Computed values

## LuPb3 (Pm-3m, #221)
DFT (r2SCAN) results
ω_p: 7.15 eV
root mean square (RMS) electron velocity on the Fermi surface: 9.83 ×10⁵ m/s
electrical resistivity times electron MFP: 10.1 ×10⁻¹⁶ Ω m²

## Ca2InMoO6 (C2/m, #12)
r²SCAN+U results
zz component of the Ca electric-field-gradient tensor in its principal axis system: -1.87 ×10²¹ V/m²
Ca-site field-gradient asymmetry parameter: 0.34
modulus of the calcium nuclear quadrupole coupling e²Qq/h: 1.85 MHz
highest zero-field quadrupole resonance frequency of the Ca nuclei: 0.391 MHz
zz component of the In electric-field-gradient tensor in its principal axis system: 9.24 ×10²¹ V/m²
In-site field-gradient asymmetry parameter: 0.26

## Ni2Rh4IrPt2 (C2/m)
DFT (r2SCAN) results
average QTAIM charge of Ni: 0.32 e
average QTAIM charge of Rh: 0.02 e
average QTAIM charge of Ir: -0.09 e
average QTAIM charge of Pt: -0.31 e

## Zn3BeSe4 (P-43m, #215), Zn vacancy
r²SCAN with HSE06 band edges results
remark: further charges may be stable
number of unpaired spins in charge state +2: 0.00
number of unpaired spins in charge state 0: 0.00
number of unpaired spins in charge state -1: 1
number of unpaired spins in charge state -2: 0.00

## CaAgZnF6 (P4_2nm, #102)
r²SCAN and HSE06 results
remark: has imaginary modes
ε_∞: 2.52
optical refractive index: 1.59
optical birefringence: 0.042
normal-incidence reflectivity from ε_∞: 0.052
electronic polarisability: 10.0 Å³ per formula unit
ω_LO,max: 517 cm⁻¹

## LaAu4Pd (F-43m, #216)
PET-MAD-S 1.6 (machine-learned potential) results
bulk modulus: 116 GPa

## Rb2Ni3S4 (Fmmm, #69)
DFT (r2SCAN) results
elastic constant C44: 5.0 GPa
elastic constant C55: 12.0 GPa
elastic constant C66: 16.4 GPa

## BaZnSi (P-6m2)
DFT (r2SCAN) results
ρλ along the worst axis: 152 ×10⁻¹⁶ Ω m²

## GaCrF3 (P-1, #2)
r²SCAN+U+rVV10 results
modulus of rigidity: 10.0 GPa
Young's modulus (Y): 24.2 GPa
ν: 0.21
density: 3.99 g/cm3
bulk modulus of elasticity: 7.9 GPa
universal elastic anisotropy index: 9.3

## substitutional Sc on the Ga site at the InAs/GaSb(001) interface, 1.33×10¹⁴ cm⁻²
DFT (r2SCAN) results
relative energy (Ga site in bulk-like GaSb vs. main interface site): 0.08 eV
E(Ga site, 8th atomic layer of GaSb) − E(main interface site): 0.08 eV
energy with respect to the main interfacial site when substituting for gallium in the fourth atomic layer of GaSb: 0.09 eV
energy difference ΔE (Ga site in the 2nd GaSb atomic plane minus main interfacial site): 0.00 eV

## half-Heusler MgPdSb
DFT (r2SCAN) results
mean onsite force constant of the magnesium atoms: 67 N/m
mean onsite force constant of the palladium atoms: 99 N/m
mean onsite force constant of the antimony atoms: 116 N/m

## Mg2FeTaO6 (P2_1/m, #11)
r²SCAN+U results
calculated smallest direct gap: 2.72 eV
calculated band gap with SOC: 2.66 eV

## TaVO5 (Pnma, #62), neutral Ta vacancy, Ta-rich conditions
DFT (r2SCAN) results
defect formation energy without geometry optimisation: 21.13 eV
total magnetic moment change ΔM: 1 Bohr magnetons

## cubic SrPd2(110) on a L21 Co2FeAl(110) substrate
r²SCAN+rVV10 results
work per unit area to separate the interface into two free surfaces: 2.93 J/m2
shortest film–substrate distance: 2.42 Å
work function of SrPd2 minus that of Co2FeAl: -1.04 eV

## amorphous Ge22Se39Te39
r²SCAN+rVV10 results
remark: a learned potential made the glass; this method failed its lab check; its conductivities tend to be low
vibrational thermal conductivity at 100 K in the Allen–Feldman model: 0.115 W m⁻¹ K⁻¹
vibrational thermal conductivity at 150 K in the Allen–Feldman model: 0.120 W m⁻¹ K⁻¹
vibrational thermal conductivity at 200 K in the Allen–Feldman model: 0.122 W m⁻¹ K⁻¹
vibrational thermal conductivity at 250 K in the Allen–Feldman model: 0.123 W m⁻¹ K⁻¹
vibrational thermal conductivity at 400 K in the Allen–Feldman model: 0.125 W m⁻¹ K⁻¹
vibrational thermal conductivity at 500 K in the Allen–Feldman model: 0.125 W m⁻¹ K⁻¹

## In2SeS (P3m1, #156)
HSE06 with spin–orbit coupling results
undoped conductivity σ along lattice vector a divided by scattering time τ at 600 K: 0.00015 ×10¹⁸ per Ω m s
undoped conductivity σ along lattice vector a divided by scattering time τ at 900 K: 0.0085 ×10¹⁸ per Ω m s
undoped electrical conductivity over relaxation time along the c axis at 600 K: 0.00013 ×10¹⁸ per Ω m s
undoped electrical conductivity over relaxation time along the c axis at 900 K: 0.0071 ×10¹⁸ per Ω m s

## Ba3Ta2MoO9 (P-3m1, #164), absolute temperature 600 K
r²SCAN+U results
size of cubic forces relative to harmonic forces in per cent for classical thermal motion: 21
four-phonon percentage of the total scattering rate of heat-carrying phonons: 9
wave-like tunneling share of κ_L in percent: 12

## C26H10F2N4Se2 (P-1, #2)
hybrid DFT (HSE06) results
calculated energy gap: 0.81 eV

## Rb3KI8 (Cm, #8)
DFT (r2SCAN) results
lowest optical-branch frequency at the BZ center (negative for an imaginary mode): 15.14 cm⁻¹
mean electronic dielectric constant ε_∞: 4.542
n_avg (long-wavelength limit, mean over directions): 2.131

## Au3Ge2 (P-1), (010) surface, 5.3 Å film
DFT-PBEsol results
surface energy: 0.59 J/m2

## Cs2LiRhBr6 (P-3m1)
PET-OMAD-S (machine-learned potential) results
enthalpy of formation: -1.37 eV atom⁻¹

## Sr2MgPd4Sn3 (P-4m2)
DFT (r2SCAN) results
bulk modulus: 77 GPa

## Cd2B2O5 (P-1, #2), absolute temperature 300 K
DFT (r2SCAN) results
phonon thermal conductivity along the a axis: 2.9 W m⁻¹ K⁻¹
lattice thermal conductivity κ_l in the b direction: 2.3 W m⁻¹ K⁻¹
lattice thermal conductivity along the c axis: 2.2 W m⁻¹ K⁻¹

## Ga2GeTe (I-42d, #122)
r²SCAN with spin–orbit coupling results
remark: The undoped crystal's own electrons and holes change the coefficient by 10 μV/K or more up to 10¹⁸ per cm³ at 900 K, and the second set's often at heavier doping and lower temperature too. Those values hang on the gap, and on giving electrons and holes the same relaxation time. r2SCAN usually makes a gap too narrow. HSE06 gives these bands a gap of 1.00 eV
intrinsic conductivity per unit relaxation time (σ/τ) at T = 600 K: 0.0058 ×10¹⁸ per Ω m s
intrinsic conductivity per unit relaxation time (σ/τ) at T = 900 K: 0.11 ×10¹⁸ per Ω m s